Calculated properties

Within MACE-MPA-0 (machine-learned potential), AgCoW<sub>2</sub>Nb<sub>4</sub> (R-3m, no. 166) is found to have a cell volume (hexagonal axes) of 401.0 Å³ and a number of formula units Z of 3.
Al<sub>5</sub>Ag<sub>2</sub>Mn<sub>3</sub> (P4/mmm, no. 123) was studied in PBEsol, where its cell volume V equals 140.5 Å³ and its number of atoms in the cell equals 10.
Within r2SCAN, TcRh<sub>3</sub>Na<sub>4</sub>S<sub>8</sub> (R-3m, no. 166) is found to have a volume of the conventional unit cell (hexagonal axes, 48 atoms) of 855.4 Å³.
Within r2SCAN, Cu<sub>2</sub>SiO<sub>4</sub> (P2/c, no. 13) is found to have a cell volume V of 144.3 Å³, a number of formula units Z of 2 and a volume per atom of 10.31 Å³.
Within PBEsol, ZnAu (P2<sub>1</sub>3, no. 198) is found to have a conventional cell volume (8 atoms) of 124.5 Å³.
Within PBEsol, Rb<sub>2</sub>KAsF<sub>6</sub> (Fm-3m) is found to have a unit cell volume of 749.4 Å³, a number of atoms in the cell of 40 and a volume per atom of 18.74 Å³.
Within PET-OMat-S (machine-learned potential), Mn<sub>2</sub>B<sub>2</sub>Ge (Cmmm, no. 65) is found to have a unit cell volume (Z = 2) of 95.08 Å³.
Within r2SCAN, NiPtPdTe<sub>6</sub> (P312, no. 149) is found to have a conventional cell volume (9 atoms) of 222.8 Å³.